Computed values

compound & space group & method & result \\
\hline
Bi$_{2}$S$_{2}$Se & Immm, #71 & MACE-MPA-0 (machine-learned potential) & unit cell volume (Z = 2) 309.9 Å³ \\
Cs2NaYbI6 & Fm-3m & r2SCAN+rVV10 & unit cell volume 1742 Å³; number of atoms in the cell 40; volume per atom 43.56 Å³ \\
YInTi$_{2}$O$_{7}$ & Imma, #74 & PET-OMat-S (machine-learned potential) & unit cell volume (Z = 4) 518.0 Å³ \\
SnGeO$_{4}$ & F-43m, #216 & SevenNet-l3i5+D3(BJ) (machine-learned potential) & unit cell volume 601.3 Å³; number of formula units Z 4 \\